Simulation summary

r2SCAN gives BaPdPtGa₃ in Cmcm a 4s orbital population per Ga atom (occupied states) of 1.3, a centroid of the occupied Ga 4s PDOS (EF = 0) of -6.42 eV, a 4p orbital population per Ga atom (occupied states) of 2.2 and a centroid of the occupied Ga 4p PDOS (EF = 0) of -2.84 eV.
r2SCAN gives A15 Mo3Ga in Pm-3n a ħω_ph at 50% of cumulative ρ(77 K) of 22 meV.
r2SCAN predicts that AgZn₇Ga₄ in P3̄m1 has a Bader partial charge averaged over Ag sites of -0.19 e, a Bader partial charge averaged over Zn sites of 0.07 e and a Bader partial charge averaged over Ga sites of -0.07 e.
r2SCAN+rVV10 predicts that KAgB₂Br₈ in R3̄ has a 3p orbital population per K atom (occupied states) of 6.0, a K 3p-band center vs. VBM (occupied states) of -12.66 eV, a 4d orbital population per Ag atom (occupied states) of 9.9, an Ag 4d-band center vs. VBM (occupied states) of -2.02 eV, a 2p orbital population per B atom (occupied states) of 2.2 and a 4p orbital population per Br atom (occupied states) of 5.2.
r2SCAN predicts that Ru2Co2Ni in P2/m (-3% biaxial strain in the (001) plane, other dimensions held) has a N(E) within ~0.2 eV of EF of 1.011 states/eV per atom, a spin polarization near EF of -25.15 %, a largest single-site spin moment (m_max) of 2.017 μ_B, a total energy per atom referenced to zero strain of 45.85 meV atom⁻¹ and a mean in-plane stress (negative in compression) of -21.69 GPa.
r2SCAN predicts that Na substituting for Mg (NaMg) in Mg₂GaSbN₄ in Pmn2₁ (substitution level 1/8) has a lattice parameter a of 6.511 Å, a cell parameter along the b axis of 5.954 Å, a lattice parameter c of 5.384 Å, a doped-site bond distance d_avg, averaged over the 4 nearest neighbours of 2.277 Å and a change in cell volume per atom of 1.633 %.
r2SCAN+rVV10 predicts that NaLiZn2Br6 in C2/c has an average atomic basin volume of sodium from Bader analysis of 9.2 Å^3, an average atomic basin volume of lithium from Bader analysis of 4.0 Å^3, an average atomic basin volume of zinc from Bader analysis of 13.9 Å^3 and an average atomic basin volume of bromine from Bader analysis of 37.8 Å^3.
r2SCAN gives Yb₂GeS₄ in P2₁/m an energy above hull (E_hull) of 112 meV atom⁻¹, a cohesive energy (E_coh) of 4.31 eV per atom, a crystallographic density Dx of 5.81 g/cm³ and an E_form (SOC) of -1.466 eV per atom.